Th2PI2 [P-3m1] by r2SCAN+rVV10 => E_form -1.52 eV per atom
Tutton salt Tl2Co(SeO4)2·6H2O by r2SCAN+U => E_form -1.07 eV per atom
Cu3Zn2O5 [P2/m] by r²SCAN => E_form -1.08 eV per atom
La2MgFeO6 [C2/m] by r2SCAN+U => E_form -2.99 eV per atom
FeIn15P16 [I-43m] by r2SCAN+rVV10 => E_form -0.31 eV per atom
AcAlWO6 [P-31c] by r²SCAN => E_form -3.09 eV per atom
Ca2YCu2Si2S [P63/mmc] by r²SCAN => E_form -1.04 eV per atom
Ga2AlBP4 [R3m] by PET-MAD-S 1.6 (machine-learned potential) => E_form -0.39 eV per atom
LuFClI [R3m] by r2SCAN+D3(BJ) => E_form -2.89 eV per atom
farringtonite Mg3(PO4)2 [P21/c] by optB86b-vdW => E_form -2.75 eV per atom; vs measured: formation enthalpy = -3745.1 kJ/mol, or -2.9858 eV/atom (farringtonite, 298.15 K)
TeCl4 [C2/c] by r²SCAN => E_form -0.74 eV per atom; vs measured: formation enthalpy = -77.2 kcal/mol (298 K)
C7H12O10PbS [P-1] by r2SCAN+rVV10 => E_form -0.83 eV per atom
β-FeB by r²SCAN => E_form -0.25 eV per atom; vs measured: formation enthalpy = -71.13 kJ/mol (298 K)
HfRhPtZn [F-43m] by r²SCAN => E_form -0.88 eV per atom
BaSrCaFeO6 [F-43m] by r2SCAN+U => E_form -2.34 eV per atom
Ag2HgGeS3Se [Cm] by PET-OMat-S+D3(BJ) (machine-learned potential) => E_form -0.24 eV per atom